DFT results

Compound, Space group, Method, Result
PbS2, Pnnm, HSE, unit cell volume 169.9 Å³; number of formula units Z 2
trigonal Co3Fe2Ge, P-3m1, SevenNet-l3i5 (machine-learned potential), unit cell volume (Z = 2) 139.8 Å³
rhombohedral LiMoO3, R3c, GGA-PBEsol, conventional cell volume (hexagonal axes) 306.9 Å³; number of formula units Z 6
rhombohedral CrO6Sc3, R-3, SCAN, volume of the conventional unit cell (hexagonal axes) 676.8 Å³; number of formula units Z 6
CaHf2Ir2, I4/mmm, GGA-PBEsol, unit-cell volume 215.3 Å³; number of atoms in the cell 10; volume per atom 21.53 Å³
orthorhombic GeSi3, Pmn2_1, DFT-LDA, cell volume V 160.5 Å³; number of formula units Z 2
trigonal C3Ge2Si4Ta, P3m1, GFN1-xTB (tight binding), unit cell volume 145.6 Å³; number of formula units Z 1
cubic Cd2Pt, Fm-3m, SCAN, unit cell volume 253.3 Å³; number of formula units Z 4; volume per atom 21.11 Å³
rhombohedral In5N2P3, R3m, r²SCAN, "conventional cell volume (hexagonal axes, Z = 3) 642.4 Å³; volume per atom 21.41 Å³"
wurtzite BP, P63mc, r2SCAN+D4, unit cell volume 46.20 Å³; number of formula units Z 2; volume per atom 11.55 Å³
KTlIn2Ta3WO12, P-1, r²SCAN, unit cell volume 296.2 Å³; number of atoms in the cell 20
rutile GeO2, P42/mnm, r²SCAN, conventional cell volume (6 atoms) 55.86 Å³; volume per atom 9.310 Å³